First-principles data

| Compound | Space group | System | Theory | Remark | Result |
|---|---|---|---|---|---|
| Co4(C2O4)(PO4)2·2H2O | P21/c | - | r²SCAN+U+rVV10 | - | m_h at 5° to [100] 8.2 mₑ; b-axis hole mass m_h,b 9.0 mₑ; m* of holes at 5° from the normal to (001) 27 mₑ |
| I41/amd TaBO4(110) on F-43m GaN(110) | - | - | r²SCAN+rVV10 | - | work of separation 1.98 J/m^2; shortest nearest-neighbour distance across the interface 1.88 angstrom; interface dipole 1.00 eV |
| Sr2As2O2Te3 | C2/m | - | r2SCAN meta-GGA | doubtful | ε_∞ (isotropic average) 16.27; isotropically averaged refractive index n(λ → ∞) 4.033 |
| TiMgN2 | I41/amd | using the MgTaN2 cell parameters | HSE06 hybrid DFT | without LO-TO splitting | ω_max(Γ) 581 cm⁻¹ |
| PuPbNa2Te4 | P2/m | - | r²SCAN+rVV10 | - | energy above hull (E_hull) 29 meV per atom; E_coh 3.37 eV atom⁻¹; theoretical density 6.42 g/cm3; formation energy with SOC -0.967 eV atom⁻¹ |
| CrTaP | Pnma | - | r²SCAN+SOC | - | spin magnetization 0.52 T |
| Tl2CrCl5 | P4/mmm | - | HSE06 hybrid DFT | - | maximum absolute local magnetic moment on Cr (atomic-sphere integration) 2.74 μ_B |
| Bi2Nb3Te5 | I-43m | temperature: 600, bands: hse06, carriers: holes, doping: 19 | AMSET without the carriers' screening of phonons (r²SCAN's bands fitted to HSE06's, with spin-orbit coupling) | - | p-type Seebeck coefficient S (10¹⁹ cm⁻³, 600 K, AMSET) 460 μV K⁻¹; p-type PF_max (AMSET, 600 K) 86.7 μW/(cm K²); AMSET best-axis power factor S²σ at optimal hole doping at 600 K 86.7 μW/(cm K²); p-type power factor anisotropy at 600 K (AMSET, best-axis peak over worst-axis value at the same doping) 1.0; dimensionless figure of merit at 600 K, optimized over hole concentration, for an assumed phonon thermal conductivity 2.17 |
| MgZr2O5 | Cmcm | (110) surface | r2SCAN meta-GGA | - | VBM depth below vacuum 6.80 eV |
| La5LiTe8 | I-4 | - | r²SCAN+rVV10 | - | theoretical density 6.39 g/cm3 |
| CsAg2AlF6 | R-3 | - | r2SCAN meta-GGA | - | energy above hull (E_hull) 45 meV per atom; E_coh 4.15 eV atom⁻¹; theoretical density 5.00 g/cm3 |
| Pd9Ca3B2As | P-3m1 | - | r2SCAN meta-GGA | - | NN Pd–B separation 2.06 angstrom; NN Pd–As separation 2.52 angstrom; NN Ca–Pd separation 2.92 angstrom |